Computed values

r2SCAN+rVV10 with HSE06 band edges gives HfS$_{3}$ (Cmcm, No. 63) a p type limit above valence band of -0.48 eV and a n type limit below conduction band of -0.04 eV.